With DFT-r2SCAN, we obtain for Nb₃O₅ [Cc] a stiffness matrix element C11 of 215 GPa, a stiffness matrix element C12 of 120 GPa, a stiffness matrix element C13 of 130 GPa, a stiffness matrix element C22 of 267 GPa, a stiffness matrix element C23 of 115 GPa and a stiffness matrix element C33 of 301 GPa. Calculations on Au₃Rb₃Cl₈ [C2/c] with r2SCAN+rVV10 yield a stiffness matrix element C11 of 27.5 GPa, a stiffness matrix element C12 of 17.3 GPa, a stiffness matrix element C13 of 15.1 GPa, a stiffness matrix element C22 of 25.8 GPa, a stiffness matrix element C23 of 16.8 GPa and a stiffness matrix element C33 of 28.8 GPa. With DFT-r2SCAN, we obtain for Pt₄Y₂La [Immm] a stiffness matrix element C44 of 18.5 GPa, a stiffness matrix element C55 of 19.6 GPa and a stiffness matrix element C66 of 45.4 GPa. With DFT-r2SCAN, we obtain for In₆YLa₅ [Immm] a stiffness matrix element C11 of 94.1 GPa, a stiffness matrix element C12 of 46.1 GPa, a stiffness matrix element C13 of 15.6 GPa, a stiffness matrix element C22 of 68.0 GPa, a stiffness matrix element C23 of 45.4 GPa and a stiffness matrix element C33 of 97.9 GPa. With DFT-r2SCAN, we obtain for Ga2GeS [I-42d] a stiffness matrix element C11 of 97.5 GPa, a stiffness matrix element C12 of 51.4 GPa, a stiffness matrix element C13 of 45.5 GPa, a stiffness matrix element C33 of 103 GPa, a stiffness matrix element C44 of 48.6 GPa and a stiffness matrix element C66 of 53.4 GPa. With DFT-r2SCAN, we obtain for rock-salt calcium sulfide [Fm3̄m] a stiffness matrix element C11 of 136 GPa, a stiffness matrix element C12 of 24.0 GPa and a stiffness matrix element C44 of 36.3 GPa. With DFT-r2SCAN, we obtain for ZnNi₃Ca₃ [Cmcm] a stiffness matrix element C11 of 103 GPa, a stiffness matrix element C12 of 40.0 GPa, a stiffness matrix element C13 of 48.4 GPa, a stiffness matrix element C22 of 80.3 GPa, a stiffness matrix element C23 of 42.2 GPa and a stiffness matrix element C33 of 100 GPa. With DFT-r2SCAN, we obtain for PdZr₂Si₂ [C2/m] a stiffness matrix element C46 of 6.2 GPa. Calculations on CrLi₅Cl₈ [Cmmm] with r2SCAN+U yield a stiffness matrix element C11 of 45.1 GPa, a stiffness matrix element C12 of 15.6 GPa, a stiffness matrix element C13 of 10.5 GPa, a stiffness matrix element C22 of 46.4 GPa, a stiffness matrix element C23 of 15.7 GPa and a stiffness matrix element C33 of 58.1 GPa. Calculations on FeSrTeO₆ [P3̄1c] with r2SCAN+U yield a stiffness matrix element C11 of 208 GPa, a stiffness matrix element C12 of 101 GPa, a stiffness matrix element C13 of 54.8 GPa, a stiffness matrix element C33 of 116 GPa, a stiffness matrix element C44 of 41.7 GPa and a stiffness matrix element C15 of 18.9 GPa. With DFT-r2SCAN, we obtain for ZnF₃ [R3̄c] a stiffness matrix element C11 of 58.1 GPa, a stiffness matrix element C12 of -0.5 GPa, a stiffness matrix element C13 of 31.5 GPa, a stiffness matrix element C33 of 90.5 GPa, a stiffness matrix element C44 of 44.5 GPa and a stiffness matrix element C14 of -24.1 GPa. Calculations on Mo₄V [C2/m] with DFT-r2SCAN yield a stiffness matrix element C11 of 393 GPa, a stiffness matrix element C12 of 184 GPa, a stiffness matrix element C13 of 202 GPa, a stiffness matrix element C22 of 401 GPa, a stiffness matrix element C23 of 190 GPa and a stiffness matrix element C33 of 386 GPa. With DFT-r2SCAN, we obtain for beta-potassium tetrafluoroargentate(II) a stiffness matrix element C46 of 4.3 GPa. Calculations on Pd4Cu3Sb2 [C2/m] with DFT-r2SCAN yield a stiffness matrix element C11 of 202 GPa, a stiffness matrix element C12 of 127 GPa, a stiffness matrix element C13 of 121 GPa, a stiffness matrix element C22 of 180 GPa, a stiffness matrix element C23 of 128 GPa and a stiffness matrix element C33 of 183 GPa. Calculations on Y₆As₂TeS₃ [C2/m] with DFT-r2SCAN yield a stiffness matrix element C11 of 192 GPa, a stiffness matrix element C12 of 29.5 GPa, a stiffness matrix element C13 of 33.8 GPa, a stiffness matrix element C22 of 150 GPa, a stiffness matrix element C23 of 72.3 GPa and a stiffness matrix element C33 of 146 GPa. With DFT-r2SCAN, we obtain for Sn₃Mg₄Ba₂Sb [P4̄m2] a stiffness matrix element C11 of 69.5 GPa, a stiffness matrix element C12 of 26.4 GPa, a stiffness matrix element C13 of 25.3 GPa, a stiffness matrix element C33 of 74.9 GPa, a stiffness matrix element C44 of 29.2 GPa and a stiffness matrix element C66 of 19.5 GPa.